Calculated properties

| compound | space group | functional | result |
|---|---|---|---|
| TiWRu4Al2 | P4/mmm | PET-OMAD-S (machine-learned potential) | conventional cell volume 110.2 Å³; number of atoms in the cell 8 |
| Ac2PdTl4In4 | P4/mmm | r²SCAN | unit cell volume (11 atoms) 307.4 Å³ |
| B2 MnRh | - | r²SCAN | cell volume V (Z = 1) 28.08 Å³ |
| CsTlO2 | R-3m | r²SCAN | conventional cell volume (hexagonal axes, Z = 3) 371.6 Å³ |